First-principles data

Calculations on Zn<sub>5</sub>NiHf in P4/mmm, #123 with r2SCAN yield an average Bader volume per Hf atom of 14.6 Å3, an average Bader volume per Ni atom of 14.1 Å3 and an average Bader volume per Zn atom of 15.7 Å3.